Calculated properties

With r2SCAN+rVV10, we obtain for hexagonal YHBrCl (P$\bar{6}$m2) a unit cell volume (Z = 2) of 166.2 Å³.